Computed values

| Crystal | Space group | Functional | Remark | Result |
|---|---|---|---|---|
| ULiI4Cl2 | No. 5 | r2SCAN+rVV10 | - | unit-cell volume (Z = 2) 582.4 Å³ |
| PbMo3Nb3Ge | No. 146 | r2SCAN+rVV10 | - | unit-cell volume (hexagonal axes) 404.8 Å³; number of formula units Z 3; volume per atom 16.87 Å³ |
| AuPt6Sb | No. 225 | SCAN+rVV10 | - | unit-cell volume (32 atoms) 499.8 Å³ |
| In2PtLa | No. 63 | DFT (r2SCAN) | - | unit-cell volume (16 atoms) 399.0 Å³ |
| Zn3S2Se | No. 186 | r2SCAN+D3(BJ)-ATM | - | unit-cell volume (12 atoms) 244.6 Å³ |
| SnTe3 | No. 123 | MS-PBEl | - | unit-cell volume 126.8 Å³; number of atoms in the cell 4; volume per atom 31.69 Å³ |
| ScY3P4 | No. 221 | DFT (PBEsol) | - | unit-cell volume (8 atoms) 168.7 Å³; volume per atom 21.09 Å³ |
| KNi3P2 | C2/m | DFT (r2SCAN) | - | unit-cell volume 391.7 Å³; number of formula units Z 4 |
| PbMg2S3 | No. 164 | r2SCAN-L | - | unit-cell volume 121.4 Å³; number of atoms in the cell 6; volume per atom 20.24 Å³ |
| ZrW2O8 (zirconium tungstate) | No. 164 | rVV10 | doubtful: two programs disagree under rVV10 | unit-cell volume (11 atoms) 176.8 Å³ |
| Ta2NiLi2O7 | No. 63 | PBE+U | - | unit-cell volume 545.3 Å³; number of formula units Z 4 |
| ordered Si0.5Ge0.5O2 | No. 4 | DFT (PBEsol) | - | unit-cell volume 352.1 Å³; number of atoms in the cell 24 |
| ZnYNa3S4 | No. 160 | r2SCAN+rVV10 | - | unit-cell volume (hexagonal axes, Z = 3) 568.1 Å³; volume per atom 21.04 Å³ |
| PbFeO4B | No. 62 | AM05 | - | unit-cell volume (28 atoms) 349.4 Å³ |
| Mo2CaC3 | No. 194 | DFT (PBEsol) | - | unit-cell volume 136.8 Å³; number of atoms in the cell 12 |
| SiBr2Cl2 (dibromodichlorosilane) | No. 15 | r2SCAN+rVV10 | - | unit-cell volume (20 atoms) 608.6 Å³; volume per atom 30.43 Å³ |
| Ti2HfO | No. 65 | PET-OMAD-S (machine-learned potential) | - | unit-cell volume (8 atoms) 113.1 Å³; volume per atom 14.14 Å³ |
| Be3As2 (beryllium arsenide) | No. 206 | DFT (r2SCAN) | - | unit-cell volume (80 atoms) 1190 Å³; volume per atom 14.88 Å³ |
| MgCaSeS | No. 38 | revTPSS | - | unit-cell volume (16 atoms) 383.9 Å³; volume per atom 24.00 Å³ |
| SrCm2O4 | Cmcm | DFT (r2SCAN) | - | unit-cell volume (28 atoms) 452.2 Å³ |
| Sn2Os | No. 225 | DFT (PBE) | - | unit-cell volume (12 atoms) 265.6 Å³; volume per atom 22.13 Å³ |
| CuAuSb | P4/nmm | PET-OMat-S (machine-learned potential) | - | unit-cell volume 125.6 Å³; number of atoms in the cell 6 |
| Rh3PuB2 | No. 191 | DFT (r2SCAN) | - | unit-cell volume 79.20 Å³; number of atoms in the cell 6 |
| AgBiI4O12 | No. 9 | rev-vdW-DF2 | - | unit-cell volume (144 atoms) 2252 Å³ |
| Sr(OH)Cl·2H2O | No. 8 | r2SCAN+rVV10 | - | unit-cell volume 252.6 Å³; number of atoms in the cell 20; volume per atom 12.63 Å³ |
| SnPd | No. 194 | BLYP | - | unit-cell volume 90.12 Å³; number of atoms in the cell 4 |
| cubic lanthanum trihydride | - | DFT (r2SCAN) | - | unit-cell volume (Z = 4) 173.0 Å³ |
| LaAgCs2Cl6 | No. 225 | DFT (r2SCAN) | - | unit-cell volume 1324 Å³; number of formula units Z 4 |
| Se2S10 | No. 12 | r2SCAN+D4 | - | unit-cell volume 654.7 Å³; number of formula units Z 2 |
| CaCu2Pd2Zn2 | Imm2 | N12 | - | unit-cell volume 216.5 Å³; number of atoms in the cell 14 |
| Rh2Sc7Te2 | No. 44 | r2SCAN+rVV10 | - | unit-cell volume (22 atoms) 479.4 Å³ |
| SrCa2NBi | No. 123 | PET-OMAD-S (machine-learned potential) | - | unit-cell volume 122.1 Å³; number of formula units Z 1 |